{"compound": "In4PtSr", "space_group": "Cmcm", "method": "DFT-r2SCAN", "unit cell volume (Z = 4) [Å³]": 590.9, "volume per atom [Å³]": 24.62}